Computed values

## Rh4CoSi2 in R-3m, spins parallel
optB86b-vdW results
net spin moment: 0.3 Bohr magnetons per atom

## Li3UNp3S8 in R-3m
r²SCAN results
net spin moment: 0.9 Bohr magnetons per atom

## Mn₃FeGe₃ in P4/nmm, No. 129
r²SCAN results
net spin moment: 0.9 Bohr magnetons per atom

## AgHg₂InTe₄ in I-42m, No. 121
r2SCAN+rVV10 results
net spin moment: 0.0 Bohr magnetons per atom